First-principles data

When monoclinic Mn2Na3SbO6 (C2/m) is calculated with r2SCAN+U, the conventional cell volume (Z = 2) is 280.8 Å³.
When L12 Pt3Sn (Pm-3m) is calculated with DFT (PBEsol), the conventional cell volume is 64.30 Å³ and the number of atoms in the cell is 4.
When monoclinic Al2HgCd3Ag2S8 (Pm) is calculated with DFT (PBEsol), the conventional cell volume (16 atoms) is 366.0 Å³ and the volume per atom is 22.87 Å³.
When monoclinic HfCl2I2 (P2/c) is calculated with r2SCAN+rVV10, the conventional cell volume (Z = 2) is 343.9 Å³.
When rhombohedral MoHfCN (R3m) is calculated with DFT (r2SCAN), the conventional cell volume (hexagonal axes) is 133.1 Å³ and the number of atoms in the cell is 12.
We ran DFT (r2SCAN) on orthorhombic TiSc3N4 (Cmmm) and found that its conventional cell volume (Z = 2) is 172.6 Å³.
We ran rev-vdW-DF2 on trigonal ZrWSe2Te2 (P3m1) and found that its conventional cell volume is 302.2 Å³ and its number of formula units Z is 2.
We ran DFT (r2SCAN) on tetragonal ZnZr4Si (P4/mcc) and found that its conventional cell volume is 237.0 Å³ and its number of formula units Z is 2.
When antifluorite dimagnesium carbide is calculated with DFT (r2SCAN), the conventional cell volume (Z = 4) is 159.4 Å³ and the volume per atom is 13.28 Å³.
We ran rVV10 on CdI2-type calcium iodide and found that its conventional cell volume is 120.0 Å³ and its number of atoms in the cell is 3.
We ran DFT (PBEsol) on wurtzite AlSb (P63mc) and found that its conventional cell volume is 117.3 Å³, its number of formula units Z is 2 and its volume per atom is 29.33 Å³.
We ran DFT (PBEsol) on tetragonal FeMn3Y2Si4 (P-4m2) and found that its conventional cell volume (Z = 1) is 149.8 Å³.
We ran DFT (r2SCAN) on hexagonal HgPdLa (P-62m) and found that its conventional cell volume (Z = 3) is 214.0 Å³.
We ran SevenNet-0 (machine-learned potential) on rhombohedral BiZn2SbO6 (R-3) and found that its conventional cell volume (hexagonal axes) is 405.2 Å³ and its number of formula units Z is 3.
When B2 AlSc is calculated with DFT (r2SCAN), the conventional cell volume is 38.26 Å³ and the number of formula units Z is 1.
We ran revTPSS on NdPO4 (P21/c) and found that its conventional cell volume is 294.7 Å³, its number of atoms in the cell is 24 and its volume per atom is 12.28 Å³.
We ran DFT (r2SCAN) on tetragonal Ra4OF6 (P42/nmc) and found that its conventional cell volume is 520.7 Å³ and its number of formula units Z is 2.
When tetragonal CrGaSbO6 (P42nm) is calculated with r2SCAN+U, the conventional cell volume (Z = 2) is 185.6 Å³.
When tetragonal AlCuTi (P4/nmm) is calculated with MACE-MPA-0 (machine-learned potential), the conventional cell volume (Z = 2) is 87.81 Å³ and the volume per atom is 14.64 Å³.
We ran r2SCAN+rVV10 on C17H14N2O2 (P-1) and found that its conventional cell volume (70 atoms) is 646.1 Å³.
When monoclinic Cs2Hf3O8 (P21/m) is calculated with r2SCAN0, the conventional cell volume is 1117 Å³, the number of atoms in the cell is 52 and the volume per atom is 21.48 Å³.
When tetragonal Cu14MnGe (P4/mmm) is calculated with DFT (PBEsol), the conventional cell volume (16 atoms) is 187.0 Å³.
We ran DFT (r2SCAN) on Rb2Au2Cd (P4/mbm) and found that its conventional cell volume is 309.0 Å³ and its number of atoms in the cell is 10.
We ran PET-OMAD-S (machine-learned potential) on PtCu5Al (R3m) and found that its conventional cell volume (hexagonal axes) is 263.2 Å³ and its number of atoms in the cell is 21.